Simulation summary

1. delta-NaAsSe₂: rev-vdW-DF2 volume of the unit cell (Z = 16) 1667 Å³
2. Ga₂NP (#166): PET-OMAD-S (machine-learned potential) volume of the unit cell (hexagonal axes, Z = 3) 153.9 Å³, volume per atom 12.82 Å³
3. MnBaPF (#129): r2SCAN volume of the unit cell 165.3 Å³, number of atoms in the cell 8, volume per atom 20.66 Å³
4. SnN₂H₆Br₂ (#5): r²SCAN+rVV10 volume of the unit cell (22 atoms) 328.2 Å³, volume per atom 14.92 Å³